DFT (r2SCAN) predicts that YNi2Si (Pnma) has an interband part of Im ε(ω) at a photon energy of 0.5 eV of 43, an interband part of Im ε(ω) at a photon energy of 0.75 eV of 37, an interband part of Im ε(ω) at a photon energy of 1 eV of 31, an interband part of Im ε(ω) at a photon energy of 1.25 eV of 35, an interband part of Im ε(ω) at a photon energy of 1.5 eV of 31 and an interband part of Im ε(ω) at a photon energy of 2 eV of 22.

DFT (r2SCAN) gives Ba2Cu4BiSb3 (P-4m2) an interband part of Im ε(ω) at a photon energy of 3 eV of 14 and an interband part of Im ε(ω) at a photon energy of 5 eV of 6.9.

DFT (r2SCAN) gives ordered Hf1.5Zr0.5Ag (P4mm) an interband part of Im ε(ω) at a photon energy of 0.5 eV of 30, an interband part of Im ε(ω) at a photon energy of 0.75 eV of 39, an interband part of Im ε(ω) at a photon energy of 1 eV of 35, an interband part of Im ε(ω) at a photon energy of 1.25 eV of 25, an interband part of Im ε(ω) at a photon energy of 1.5 eV of 29 and an interband part of Im ε(ω) at a photon energy of 2 eV of 19.

DFT (r2SCAN) predicts that CuTa4Se8 (P63/mmc) has an interband part of Im ε(ω) at a photon energy of 0.5 eV of 29, an interband part of Im ε(ω) at a photon energy of 0.75 eV of 13, an interband part of Im ε(ω) at a photon energy of 1 eV of 7.7, an interband part of Im ε(ω) at a photon energy of 1.25 eV of 4.2, an interband part of Im ε(ω) at a photon energy of 1.5 eV of 2.6 and an interband part of Im ε(ω) at a photon energy of 2 eV of 3.6.

r²SCAN+rVV10 predicts that BaSn2Te4 (I422) has an interband part of Im ε(ω) at a photon energy of 3 eV of 5.7 and an interband part of Im ε(ω) at a photon energy of 5 eV of 11.

DFT (r2SCAN) predicts that CaAg6Sn2 (P4/mmm) has an interband part of Im ε(ω) at a photon energy of 3 eV of 8.6 and an interband part of Im ε(ω) at a photon energy of 5 eV of 4.3.

r²SCAN+rVV10 gives La4SnPTe2 (P2/m) an interband part of Im ε(ω) at a photon energy of 3 eV of 8.3 and an interband part of Im ε(ω) at a photon energy of 5 eV of 8.9.

DFT (r2SCAN) gives La12YAl3 (P4/mmm) an interband part of Im ε(ω) at a photon energy of 3 eV of 8.4 and an interband part of Im ε(ω) at a photon energy of 5 eV of 5.5.

DFT (r2SCAN) gives Ca4Zn2In (R-3m) an interband part of Im ε(ω) at a photon energy of 0.5 eV of 63, an interband part of Im ε(ω) at a photon energy of 0.75 eV of 52, an interband part of Im ε(ω) at a photon energy of 1 eV of 50, an interband part of Im ε(ω) at a photon energy of 1.25 eV of 24, an interband part of Im ε(ω) at a photon energy of 1.5 eV of 17 and an interband part of Im ε(ω) at a photon energy of 2 eV of 7.8.

DFT (r2SCAN) predicts that Ba3ZnTe2O9 (P-3m1) has an interband part of Im ε(ω) at a photon energy of 0.5 eV of 12, an interband part of Im ε(ω) at a photon energy of 0.75 eV of 13, an interband part of Im ε(ω) at a photon energy of 1 eV of 12, an interband part of Im ε(ω) at a photon energy of 1.25 eV of 7.9, an interband part of Im ε(ω) at a photon energy of 1.5 eV of 3.0 and an interband part of Im ε(ω) at a photon energy of 2 eV of 1.8.

DFT (r2SCAN) predicts that LaAgZn2 (Fm-3m) has an interband part of Im ε(ω) at a photon energy of 3 eV of 8.3 and an interband part of Im ε(ω) at a photon energy of 5 eV of 6.8.

DFT (r2SCAN) predicts that SrCaAgSi3 (Fmmm) has an interband part of Im ε(ω) at a photon energy of 3 eV of 14 and an interband part of Im ε(ω) at a photon energy of 5 eV of 7.0.